We ran r²SCAN on GdY3Cu2O8 (Amm2, #38) and found that its magnetic moment is 0.50 μB/atom.
We ran HSE06, as a correction to r²SCAN+rVV10 on a GaAlTeO6(1 0 1) slab (P42nm, #102) (against: GaAs) (remark: about 0.9 eV more on a face of like energy) and found that its surface HSE06 ionization potential is 8.29 eV and its surface electron affinity χ calculated with HSE06 is 4.49 eV.
We ran r²SCAN on LaIn (Cmcm) and found that its bare conduction-electron plasma energy Ep is 2.41 eV, its smallest principal Drude plasma energy ħω_p is 2.17 eV, its energy of the lowest plasmon mode is 11.46 eV, its plasmonic quality factor −ε1/ε2 at 633 nm is 0.12, its solar absorptivity of the opaque material is 40 % and its luminous transmittance of a 10 nm thick film is 21 %.
When TiNi12Ga3 (P4/mmm, #123) is calculated with r²SCAN, the electronic DOS at the Fermi energy is 0.60 per eV per atom.
When free holes in YScO3 (Pnma, #62) is calculated with r²SCAN + SOC, the maximum power factor divided by relaxation time at 300 K is 8.0 ×10¹⁰ W/(m K² s), the maximum power factor divided by relaxation time at 600 K is 22 ×10¹⁰ W/(m K² s) and the maximum power factor divided by relaxation time at 900 K is 30 ×10¹⁰ W/(m K² s).
When KNa2ZnH5 (Immm, #71) is calculated with r²SCAN+D3(BJ)-ATM, the low-frequency dielectric constant is 12.6.
When the BaMg2As2(0001)/ZnO(11-20) heterointerface is calculated with r²SCAN+rVV10 with HSE06 band edges, the VBM of the film relative to the substrate is 1.73 eV and the CBM of the film relative to the substrate is 0.78 eV.
We ran r²SCAN+D4 on ordered SrCd2Al0.5In0.5Si (C2, #5) and found that its calculated Eg is 0.00 eV.
When BaEr2Te4 (Pnma, #62) is calculated with r²SCAN+rVV10, the 5p-projected electron count per Ba site in the occupied bands is 6.0, the occupied Ba 5p band centre relative to the VBM is -13.34 eV, the 5d-projected electron count per Er site in the occupied bands is 1.9, the 5s-projected electron count per Te site in the occupied bands is 1.7, the occupied Te 5s band centre relative to the VBM is -10.45 eV and the 5p-projected electron count per Te site in the occupied bands is 4.8.
We ran r²SCAN on La4RhPt3 (Pmm2, #25) and found that its 5d-projected local density of states at the Fermi level per eV per lanthanum atom is 0.82, its 4f-projected local density of states at the Fermi level per eV per lanthanum atom is 0.079, its 4d-projected local density of states at the Fermi level per eV per rhodium atom is 0.20 and its 5d-projected local density of states at the Fermi level per eV per platinum atom is 0.11.
When a LaCrSe3(0 0 1) slab (Pnma, #62) (outermost layer Se, subsurface La) is calculated with r²SCAN, the E_surf is 0.70 J m⁻².
We ran r²SCAN on Ca3Cu8Sn4 (P63mc, #186) and found that its average partial charge on calcium by Bader partitioning is 1.37 e, its average partial charge on copper by Bader partitioning is -0.26 e and its average partial charge on tin by Bader partitioning is -0.51 e.